With DFT-r2SCAN, we obtain for SrSn4 (space group #63) a magnetic moment per formula unit of 0.00 μB.

Calculations on (CH4)12(CSe2) (space group C2) with r2SCAN+rVV10 yield a total magnetization per formula unit of 0.00 μB.